## amorphous Hf16.67Si16.67O66.67 (at.%), Al at the Si position
DFT-HSE06 results
remark: this method failed its lab check; a learned potential made the glass
standard deviation of the (0/-1) charge transition level above the VBM across sites: 0.37 eV